Simulation summary

Q: What does r2SCAN give for rhombohedral Zr2PS (R3m, rhombohedral)?
A: The conventional cell volume (hexagonal axes) is 221.2 Å³ and the number of atoms in the cell is 12.

Q: What does r2SCAN give for orthorhombic VW2TaO8 (Cmm2, orthorhombic)?
A: The unit cell volume is 263.8 Å³ and the number of atoms in the cell is 24.

Task: estimate the PBEsol result for tetragonal MgZn2SSe2 (I-4m2, tetragonal).
Answer: unit cell volume (Z = 2) 269.4 Å³

Task: estimate the LDA result for cubic Li2PdAl (F-43m, cubic).
Answer: cell volume (16 atoms) 213.4 Å³